Computed values

crystal & symmetry & system & theory & remark & result \\
\hline
Fe5Co6Al & Immm & - & r2SCAN+SOC & - & magnetic anisotropy constant 0.17 MJ/m³; magnetic anisotropy energy 0.013 meV per magnetic atom; magnetic anisotropy field 0.20 T; magnetic hardness parameter 0.22; bound on the energy product 307 kJ/m³; spin magnetisation 2.10 T \\
Mo5O12F3 & P1 & - & r2SCAN+U shifted to the HSE06 gap & - & refractive index at 589 nm (at 30° from c) 1.51; refractive index at 589 nm (at 34° from a) 1.87; refractive index at 589 nm (at 48° from b) 2.46 \\
NiRh2F12 & P-1 & - & r2SCAN+U+rVV10 and HSE06 & - & static dielectric constant 4.9 \\
Rb2K3IrO6 & C2/m & - & r²SCAN & - & energy above hull 13 meV/atom; cohesive energy 3.66 eV/atom; density 4.47 g/cm³; formation energy with spin-orbit coupling -1.323 eV/atom; cohesive energy with spin-orbit coupling 3.61 eV/atom \\
CaLaY & P4/nmm, tetragonal & - & r²SCAN & metallic, and in good metals electrons carry most of the heat & bulk over shear modulus 1.59; longitudinal sound speed 3.43 km/s; transverse sound speed 2.01 km/s; mean sound speed 2.23 km/s; Debye temperature 197 K; minimum lattice thermal conductivity 0.36 W/(m K) \\
β-SnWO$_{4}$ & - & - & r²SCAN & - & magnetic moment 0.00 μB/atom \\
WPd6Pt2 & C2/m & - & r²SCAN & - & colour CIELAB (L*) 87; colour CIELAB (a*) 0.00; colour CIELAB (b*) 0.00; colour CIELAB (C*) 0.00 \\
YTaRu$_{2}$ & P4/mmm, tetragonal & - & r²SCAN & - & states at the Fermi level 0.35 per eV per atom \\
Ir (100)/monolayer MoSe$_{2}$ contact & - & - & r2SCAN+rVV10 & - & unrelaxed work of separation 1.36 J/m²; spacing 2.41 Å; work function of the contact 5.75 eV; change of vacuum level on adding the sheet -1.06 eV \\
Ba$_{2}$CaPd$_{3}$O$_{6}$ & Fmmm, orthorhombic & F at the O position (FO), site 32p at 0.19 0.12 0.4 & r2SCAN with HSE06 band edges & further charges may be stable & transition level above valence band (+1/0) 1.38 eV; transition level below conduction band (+1/0) 1.68 eV; transition level above valence band (0/-1) 1.74 eV; transition level below conduction band (0/-1) 1.33 eV \\
Ga$_{4}$P$_{3}$N & Amm2, orthorhombic & - & r2SCAN+rVV10 & - & bulk modulus 101 GPa \\
Nb3Si & I-4 & dilute Sb solute & r²SCAN & it replaces Si & heat of solution at saturation 0.81 eV; change of volume 9.2 Å³ per solute atom \\